Calculated properties

Formula, Symmetry, Theory, Result
Ge2NbO6Ti, "R3, rhombohedral", rVV10, lowest q = 0 optical phonon frequency ν_opt (minus sign if imaginary) 87.73 cm^-1
Al8NbY3, "R3m, rhombohedral", r2SCAN meta-GGA, Y 4d PDOS at E_F (states/eV/Y atom) 0.65; Nb 4d PDOS at E_F (states/eV/Nb atom) 1.24; Al 3p PDOS at E_F (states/eV/Al atom) 0.12
BaNpO5Rb2, "Immm, orthorhombic", r2SCAN+U, mean atoms-in-molecules (AIM) basin volume for Rb 26.1 Å3; mean atoms-in-molecules (AIM) basin volume for Ba 26.7 Å3; mean atoms-in-molecules (AIM) basin volume for Np 13.5 Å3; mean atoms-in-molecules (AIM) basin volume for O 16.0 Å3
As5Cu4Zr2, "I4/mmm, tetragonal", r2SCAN meta-GGA, unscreened plasma energy of the conduction electrons 3.70 eV; lowest of the three principal unscreened plasma energies 1.74 eV; lowest bulk plasmon energy 18.20 eV; Q_LSP (−ε′/ε″) at 633 nm 0.10; solar absorptivity of the opaque material 41 %; light transmittance τ_v of a 10 nm layer 24 %